Calculated properties

formula; space group; theory; result
C8H10INO; P-1; rVV10; volume of the unit cell (Z = 2) 433.4 Å³
CsSbO₂; C2/c, #15; r2SCAN; volume of the unit cell (Z = 4) 385.6 Å³
L11 CoPt; R-3m, #166; MEAM (force field); "volume of the unit cell (hexagonal axes) 81.73 Å³; number of atoms in the cell 6"
Co₄Rh; I4/m, #87; r2SCAN; volume of the unit cell (10 atoms) 116.4 Å³
Cs₂K₂CdP₂; R-3m, #166; SCAN; "volume of the unit cell (hexagonal axes) 855.6 Å³; number of atoms in the cell 21; volume per atom 40.74 Å³"
CrW17Se36; P-6m2; HSE06+D3; "volume of the unit cell 1033 Å³; number of formula units Z 1"
CuNi₅B₆; Cm, #8; HSE06; "volume of the unit cell 210.6 Å³; number of atoms in the cell 24"
L12 Fe₃Ga; -; LDA; "volume of the unit cell (4 atoms) 44.79 Å³; volume per atom 11.20 Å³"
Sn₃TeO₄Br₂; Amm2, #38; HSE06; "volume of the unit cell 399.3 Å³; number of formula units Z 2"
Mg3CdSeTe3; Amm2; r2SCAN; "volume of the unit cell 515.7 Å³; number of formula units Z 2"
LiAlAsCl₇; P6₃mc, #186; r2SCAN; volume of the unit cell (Z = 2) 583.2 Å³
KRbSnCl₆; P3m1, #156; r2SCAN; volume of the unit cell (9 atoms) 260.1 Å³
In₃BiSe; P2₁/m, #11; r2SCAN; volume of the unit cell (10 atoms) 309.6 Å³
NaLiYScSeS₃; R3m, #160; r2SCAN; volume of the unit cell (hexagonal axes, 24 atoms) 526.1 Å³
Sc5HfN6; C2/m; r2SCAN; "volume of the unit cell 273.1 Å³; number of formula units Z 2; volume per atom 11.38 Å³"
Li₅Fe₃Ti₂O₁₀; P1, #1; r2SCAN; "volume of the unit cell 181.2 Å³; number of formula units Z 1; volume per atom 9.060 Å³"